| compound | symmetry | functional | result |
|---|---|---|---|
| Sb | Pm-3m | DFT-LDA | unit-cell volume 28.11 Å³; number of atoms in the cell 1 |
| C5H9NO3S | P1 | r²SCAN+D3(BJ) | volume of the conventional unit cell (19 atoms) 171.4 Å³; volume per atom 9.020 Å³ |
| PtSnO4 | I41md | r2SCAN meta-GGA | unit-cell volume (Z = 4) 275.8 Å³; volume per atom 11.49 Å³ |
| PtCoAl2 | P4/mmm | GGA-PBE | unit-cell volume 52.92 Å³; number of atoms in the cell 4 |
| InGa6P4As3 | R3m | GGA-PBEsol | conventional cell volume (hexagonal axes, Z = 3) 920.4 Å³ |
| MnAlSi | I4mm | PET-OMat-S (machine-learned potential) | cell volume 73.02 Å³; number of formula units Z 2 |
| Zr4NbN5 | R-3m | PET-OMAD-S (machine-learned potential) | conventional cell volume (hexagonal axes) 345.3 Å³; number of formula units Z 3; volume per atom 11.51 Å³ |
| Sr2Bi2O5 | Pnma | PBE+D3 | cell volume 678.6 Å³; number of formula units Z 4 |
| CuAu3Ag8 | C2/m | r²SCAN+D3(BJ)+SOC | volume of the conventional unit cell (Z = 2) 394.4 Å³ |
| Sc3BPb | Pm-3m | r2SCAN meta-GGA | unit cell volume (Z = 1) 102.3 Å³; volume per atom 20.46 Å³ |
| BaRuSb | P4/nmm | r²SCAN+D3(BJ) | cell volume (Z = 2) 164.3 Å³ |
| Zr5TaN6 | C2/m | r2SCAN meta-GGA | conventional cell volume (24 atoms) 282.5 Å³ |
| NaPb2Cl5 | Cmcm | r²SCAN+rVV10 | unit cell volume 1060 Å³; number of formula units Z 4 |
| TaNbWSi6 | P2 | r2SCAN meta-GGA | unit cell volume 126.8 Å³; number of formula units Z 1 |
| Ba2Rh2Zn | R-3m | r2SCAN meta-GGA | unit cell volume (hexagonal axes, 15 atoms) 497.8 Å³ |
| Pb6ZnS2Se5 | R3m | GGA-PBEsol | unit cell volume (hexagonal axes, 42 atoms) 1392 Å³; volume per atom 33.15 Å³ |
| filled β-cristobalite-type CsTaN2 | Fd-3m | LAK | cell volume V 714.8 Å³; number of formula units Z 8 |
| Sr2P2O7 | C2/m | r2SCAN meta-GGA | conventional cell volume (Z = 2) 324.3 Å³; volume per atom 14.74 Å³ |
| Ga4AlPAs4 | R3m | r2SCAN meta-GGA | volume of the unit cell (hexagonal axes, 30 atoms) 668.2 Å³ |
| MnNbSn2 | P2_1 | PET-OMat-S (machine-learned potential) | volume of the unit cell 156.7 Å³; number of atoms in the cell 8 |
| TiNb2MoO10 | P2_1/m | rev-vdW-DF2 | cell volume V 383.9 Å³; number of formula units Z 2 |
| NbNi2Cu2 | Cmcm | r²SCAN-L | cell volume (Z = 4) 250.0 Å³; volume per atom 12.50 Å³ |
| TiNb2Ru4Al | R-3m | SevenNet-0 (machine-learned potential) | unit cell volume (hexagonal axes) 363.7 Å³; number of formula units Z 3 |
| Cs3TaSeTe3 | R3m | PET-OMat-S (machine-learned potential) | conventional cell volume (hexagonal axes) 1183 Å³; number of formula units Z 3; volume per atom 49.28 Å³ |